## Fm-3m Pt(100) on P-3m1 CaI2(0001), fit 2
r²SCAN+rVV10 with HSE06 band edges results
remark: this method failed a lab check: a barrier's change between two metals on one substrate
Schottky barrier Φn: 2.42 eV
Schottky barrier Φp: 1.86 eV

## ZrPt3 on Ge(001)
r²SCAN with HSE06 band edges results
remark: this method failed its lab check
Schottky barrier Φn: 0.53 eV
Schottky barrier Φp: 0.13 eV